Q: What does G₀W₀@r2SCAN give for InNb<sub>2</sub>O<sub>4</sub>F<sub>2</sub> (I4<sub>1</sub>/amd) (start: r²SCAN)?
A: The quasiparticle weight Z at the Fermi level by G0W0 from r2SCAN is 0.55, the narrowing of the bands at the Fermi level by G0W0 from r2SCAN is 3 % and the occupied bandwidth by G0W0 from r2SCAN is 0.71 eV.